## AlFe2RuC (P4/mmm), 120° spiral spin structure
GGA-PBEsol results
density of states within about 0.4 eV of the Fermi level: 0.891 states/eV per atom
largest spin moment on one atom: 1.126 μB
energy relative to the parallel start: -1.096 meV per Fe atom

## Ga3Co4Fe (P4/mmm), neutral Co on the Ga site (8-fold site), 32 atoms per supercell
r²SCAN results
density of states within about 0.4 eV of the Fermi level: 0.454 states/eV per atom
spin polarisation near the Fermi level: -11.50 %
largest spin moment on one atom: 3.043 μB

## Ag3PdLa4 (Pmm2)
HSE results
density of states within about 0.4 eV of the Fermi level: 0.775 states/eV per atom

## Mo4V3Ta (Pmmm), W on the vanadium site (site 1 of 2), 1 of 12 replaced
r²SCAN+SOC results
density of states within about 0.4 eV of the Fermi level: 0.752 states/eV per atom

## W4Nb7Mo (I4/mmm)
WC+SOC results
density of states within about 0.4 eV of the Fermi level: 0.795 states/eV per atom

## Y2Ag2MgGa2 (P-1), C2/m order
HSE03+SOC results
density of states within about 0.4 eV of the Fermi level: 0.478 states/eV per atom

## Ba3SbO6 (R-3)
rev-vdW-DF2 results
density of states within about 0.4 eV of the Fermi level: 0.895 states/eV per atom

## ordered YIn0.5Ga0.5Al2 (P4/mmm)
LDA results
density of states within about 0.4 eV of the Fermi level: 0.353 states/eV per atom

## CuAgS6 (P-1)
HSE12s results
density of states within about 0.4 eV of the Fermi level: 0.248 states/eV per atom

## CoIr7 (Fm-3m), Rh on the Co site, 1 of 4 replaced
vdW-DF-cx results
density of states within about 0.4 eV of the Fermi level: 1.135 states/eV per atom
spin polarisation near the Fermi level: 4.13 %
largest spin moment on one atom: 1.136 μB

## Pd3Co4 (P3m1), Cd on the Pd site (site 1 of 6), 16.7% Cd doping
HSEsol results
density of states within about 0.4 eV of the Fermi level: 0.410 states/eV per atom
spin polarisation near the Fermi level: -43.56 %
net spin moment of the cell: 17.89 μB
largest spin moment on one atom: 2.317 μB

## PdNiCo4Zr4 (Pmmm), 1/1 superlattice
MGGAC results
density of states within about 0.4 eV of the Fermi level: 0.943 states/eV per atom

## ordered Ba0.5Ca0.5 (R-3m)
HSE results
density of states within about 0.4 eV of the Fermi level: 1.194 states/eV per atom

## AlCoSi (F-43m), neutral Si vacancy, 24 atoms per supercell
HISS results
density of states within about 0.4 eV of the Fermi level: 0.409 states/eV per atom

## CoMo5Ta6 (Immm)
HSE results
density of states within about 0.4 eV of the Fermi level: 0.473 states/eV per atom

## Ag2Au (Fddd)
r²SCAN-L results
density of states within about 0.4 eV of the Fermi level: 0.281 states/eV per atom

## BiPd6Zr (P4/mmm), Cd on the Bi site, 1 of 4 replaced
r²SCAN results
density of states within about 0.4 eV of the Fermi level: 0.305 states/eV per atom

## Pd3CuAgSb (Pm)
HSE results
density of states within about 0.4 eV of the Fermi level: 0.296 states/eV per atom

## CuNi2Co (I-4m2)
r²SCAN results
density of states within about 0.4 eV of the Fermi level: 0.924 states/eV per atom
spin polarisation near the Fermi level: -68.34 %
largest spin moment on one atom: 2.040 μB

## Pt3TeSSe4 (Cm)
r²SCAN results
density of states within about 0.4 eV of the Fermi level: 0.230 states/eV per atom

## ordered RuPdSb0.5As0.5 (P-4m2)
LDA results
density of states within about 0.4 eV of the Fermi level: 0.578 states/eV per atom

## Ta3W4 (I4/mmm)
r²SCAN+SOC results
density of states within about 0.4 eV of the Fermi level: 0.601 states/eV per atom

## Hf3TaSiGe (Aem2)
r²SCAN results
density of states within about 0.4 eV of the Fermi level: 0.385 states/eV per atom
energy relative to the C2 order: -2.824 meV/atom

## GdFeO3-type RuSrO3, shear strain of +2.25% between the [100] and [010] directions
r²SCAN results
density of states within about 0.4 eV of the Fermi level: 0.835 states/eV per atom
energy relative to the unstrained cell: 1.190 meV/atom
shear stress: 1.382 GPa

## Sn2SiC (P3m1)
GGA-PBEsol results
density of states within about 0.4 eV of the Fermi level: 0.220 states/eV per atom
highest zone-centre vibration of the computed cell: 534.1 cm⁻¹

## GaAlTiCd (Pmm2)
r²SCAN+SOC results
density of states within about 0.4 eV of the Fermi level: 0.345 states/eV per atom

## Nb3TaHf3C7 (Cm), neutral Nb vacancy (site 3 of 3), 42 atoms per supercell
r²SCAN+D3(BJ)+SOC results
density of states within about 0.4 eV of the Fermi level: 0.281 states/eV per atom

## ordered Co2NiAl1.5In1.5 (I4/mmm)
BLYP results
density of states within about 0.4 eV of the Fermi level: 0.604 states/eV per atom
spin polarisation near the Fermi level: 4.74 %
largest spin moment on one atom: 0.428 μB

## Ni2PtAg3Bi6 (R-3), +1% biaxial strain in the (0001) plane, other dimensions held
GGA-PBEsol results
density of states within about 0.4 eV of the Fermi level: 0.418 states/eV per atom
energy relative to the unstrained cell: 2.739 meV/atom
mean in-plane stress, positive in tension: 1.846 GPa

## HfSc2Ba3O9 (P-3m1), +0.5% isotropic strain within the (0001) plane
rSCAN results
density of states within about 0.4 eV of the Fermi level: 0.803 states/eV per atom

## GaZnZr4 (I422), Al on the Ga site, 1 of 4 replaced
r²SCAN results
density of states within about 0.4 eV of the Fermi level: 0.900 states/eV per atom

## Pt5PdSe12 (C2/m)
r²SCAN-L results
density of states within about 0.4 eV of the Fermi level: 0.213 states/eV per atom